First-principles data

HgMg₂Se₄Sn (Pmm2) by r2SCAN -> unit cell volume (Z = 1) 185.2 Å³
AlGaP₂ (P-4m2) by LDA -> unit cell volume 79.46 Å³, number of formula units Z 1, volume per atom 19.87 Å³
K₈S₃Se (Pm-3m) by r2SCAN -> unit cell volume 418.0 Å³, number of formula units Z 1
MgCu2-type BaPt₂ by PET-OMAD-S (machine-learned potential) -> unit cell volume 494.8 Å³, number of formula units Z 8